Crystal; Space group; Functional; Result
rhombohedral HfVO3; R-3, No. 148; DFT-HSE06; unit cell volume (hexagonal axes, 30 atoms) 354.9 Å³
tetragonal Ta2TiAlN2; P4/nmm, No. 129; DFT-HSE06; "unit cell volume 148.0 Å³; number of atoms in the cell 12"